DFT results

Ni2In-type CaF<sub>2</sub> [P6<sub>3</sub>/mmc, hexagonal] / r2SCAN+SOC / hole-band spin splitting 0.00 meV / coefficient α of the SOC-induced valence-band spin splitting 0.00 eV Å / spin-orbit-induced spin splitting in the conduction band 0.00 meV / SOC-induced spin-splitting parameter α (conduction band) 0.00 eV Å
Ga2SSeTe [No. 9] / r2SCAN+SOC / hole-band spin splitting 8 meV / coefficient α of the SOC-induced valence-band spin splitting 0.29 eV Å / spin-orbit-induced spin splitting in the conduction band 11 meV / SOC-induced spin-splitting parameter α (conduction band) 0.41 eV Å